First-principles data

Calculations on TiPt2Al (space group Fm-3m) with DFT-HSE06 yield a cell volume (Z = 4) of 242.2 Å³ and a volume per atom of 15.13 Å³.
Calculations on CuIrO₂ (space group P1̄) with DFT-r2SCAN yield a unit-cell volume of 880.8 Å³ and a number of atoms in the cell of 80.
Calculations on Ga2AsSb (space group Pmn21) with PET-MAD-S 1.6 (machine-learned potential) yield a volume of the conventional unit cell of 205.8 Å³ and a number of formula units Z of 2.
Calculations on Na₂Te₂V (space group R3̄m) with HSE06+D3 yield a cell volume V (hexagonal axes) of 376.8 Å³, a number of atoms in the cell of 15 and a volume per atom of 25.12 Å³.
With DFT-r2SCAN, we obtain for LiO₈Os₂Tl (space group C2/m) a unit cell volume (24 atoms) of 393.1 Å³ and a volume per atom of 16.38 Å³.
With DFT-r2SCAN, we obtain for CdCu₄Zr (space group F4̄3m) a conventional cell volume of 343.0 Å³, a number of formula units Z of 4 and a volume per atom of 14.29 Å³.
Calculations on Cd₂MgPbSSe₃ (space group Pm) with DFT-r2SCAN yield a unit cell volume (Z = 1) of 228.9 Å³.
With r²SCAN+rVV10, we obtain for NbSeTe (space group P2₁/m) a unit cell volume of 146.0 Å³ and a number of atoms in the cell of 6.
Calculations on Lu₃MgO (space group Pmmm) with SevenNet-l3i5 (machine-learned potential) (remark: doubtful: it relaxed to a cell whose proportions differ from the given one's by over 8%) yield a unit-cell volume (5 atoms) of 102.4 Å³.
With MACE-MPA-0 (machine-learned potential), we obtain for CuInY (space group C2/m) a conventional cell volume of 261.5 Å³ and a number of atoms in the cell of 12.
With DFT-PBEsol, we obtain for BiCa₂Sb₂ (space group Immm) a cell volume V (10 atoms) of 294.2 Å³.
Calculations on alpha-MoO₃ with r²SCAN+rVV10 yield a volume of the unit cell of 197.8 Å³ and a number of formula units Z of 4.
Calculations on C₄Cd₃Mg₅ (space group P4̄3m) with DFT-PBEsol yield a volume of the unit cell of 170.1 Å³, a number of formula units Z of 1 and a volume per atom of 14.18 Å³.
Calculations on Rb2CaCd2O4 (space group C2/m) with DFT-PBEsol yield a cell volume (18 atoms) of 332.1 Å³.
Calculations on Cr₂IO₇ (space group P1) with r²SCAN+rVV10 yield a cell volume V of 294.2 Å³ and a number of formula units Z of 2.
With DFT-r2SCAN, we obtain for AgAuK₂Te₂ (space group C2/m) a unit cell volume (Z = 2) of 454.8 Å³.
Calculations on Y2CoGe3 (space group Cm) with PET-OMat-S (machine-learned potential) yield a unit cell volume (12 atoms) of 231.9 Å³.
With DFT-PBEsol, we obtain for B₆LuMn₂ (space group Immm) a unit cell volume (Z = 2) of 154.7 Å³ and a volume per atom of 8.593 Å³.
With SevenNet-l3i5 (machine-learned potential), we obtain for InN₄Y₃ (space group R3̄m) a volume of the conventional unit cell (hexagonal axes, 24 atoms) of 344.8 Å³.
With DFT-r2SCAN, we obtain for AsRhTi (space group Pnma) a unit-cell volume (12 atoms) of 179.3 Å³.
With DFT-PBEsol, we obtain for PbS (space group P2₁/m) a unit-cell volume (8 atoms) of 228.9 Å³.
With r²SCAN+U, we obtain for AgBr₆LiPu (space group P3̄1c) a volume of the conventional unit cell (Z = 2) of 529.9 Å³.
With DFT-PBEsol, we obtain for AgBa₂La₂NaS₆ (space group Amm2) a unit-cell volume (Z = 2) of 617.6 Å³.
With PET-MAD-S 1.6 (machine-learned potential), we obtain for AsBa₂Cd₂F₂Sb (space group P4mm) a unit-cell volume (Z = 1) of 197.6 Å³ and a volume per atom of 24.70 Å³.